* SrGeTeO6 [P312], point defect O(i): r2SCAN with HSE06 band edges (+1/0) CTL above the VBM 1.79 eV, (+1/0) CTL below the CBM 3.34 eV
* LaPS4 [I41/acd], point defect Ca(La), at (0, 0.25, 0.38), Wyckoff 8a: r2SCAN+rVV10 with HSE06 band edges (0/-1) CTL above the VBM 0.81 eV, (0/-1) CTL below the CBM 2.72 eV
* Cu2CdGeSe3S [Cm], point defect In(Cd): HSE (+1/0) CTL above the VBM 1.01 eV, (+1/0) CTL below the CBM 0.01 eV
* double perovskite La2MgPtO6, point defect Pt(La): HSE (+1/0) CTL above the VBM 1.13 eV, (+1/0) CTL below the CBM 2.77 eV, (0/-1) CTL above the VBM 1.22 eV, (0/-1) CTL below the CBM 2.68 eV, (-1/-2) CTL above the VBM 2.89 eV, (-1/-2) CTL below the CBM 1.01 eV